DFT results

Q: What does r²SCAN+SOC give for Hf3Ti3CoSeS (P-6)?
A: The unit-cell volume (9 atoms) is 146.7 Å³.

Task: estimate the r²SCAN+D3 result for Na3VB6O13 (P212121).
Answer: unit-cell volume 949.4 Å³, number of atoms in the cell 92 and volume per atom 10.32 Å³

Q: What does r²SCAN+rVV10 give for Ba4IrO6 (R-3c)?
A: The unit-cell volume (hexagonal axes, 66 atoms) is 1132 Å³.

Q: What does r²SCAN+rVV10 give for Sc5Te2 (Cmcm)?
A: The unit-cell volume is 638.1 Å³ and the number of formula units Z is 4.

Task: estimate the r²SCAN+rVV10 result for Na3Pb2NbSe6 (C2/m).
Answer: unit-cell volume (24 atoms) 604.6 Å³

Task: estimate the r²SCAN+D3(BJ) result for Ta3SBr7 (Cm).
Answer: unit-cell volume 551.3 Å³, number of formula units Z 2 and volume per atom 25.06 Å³

Q: What does r2SCAN give for Al2SnSe (I-42d)?
A: The unit-cell volume (16 atoms) is 430.6 Å³.

Q: What does EAM (force field) give for Ni2CuAl (P4/mmm) (remark: doubtful: it relaxed to a cell whose proportions differ from the given one's by over 8%)?
A: The unit-cell volume is 49.84 Å³, the number of atoms in the cell is 4 and the volume per atom is 12.46 Å³.

Task: estimate the r2SCAN result for Y3Fe2Ge7 (Cmmm).
Answer: unit-cell volume 445.2 Å³ and number of atoms in the cell 24

Task: estimate the r²SCAN+rVV10 result for calcium iodide (P-3m1).
Answer: unit-cell volume (Z = 1) 120.5 Å³

Task: estimate the SCAN result for Li4Na2HgPb (P4/mmm).
Answer: unit-cell volume 162.4 Å³ and number of formula units Z 1

Task: estimate the MACE-MPA-0 (machine-learned potential) result for PaAsSe (P4/nmm).
Answer: unit-cell volume (Z = 2) 134.0 Å³